With r2SCAN with HSE06's shift, we obtain for amorphous Si59C33H8 at 2.323 g/cm³ (remark: a learned potential made the glass; this method failed a lab check: refractive index) a n(633 nm) of 3.097.
Calculations on non-crystalline N34Si66 (mass density 2.391 g cm⁻³) with r2SCAN with HSE06's shift (remark: a learned potential made the glass; this method failed a lab check: refractive index) yield a n(633 nm) of 3.224.
With r2SCAN with HSE06's shift, we obtain for amorphous H45C28Si17O10 at 2.309 g/cm³ (remark: a learned potential made the glass; this method failed a lab check: refractive index) a n(633 nm) of 2.016.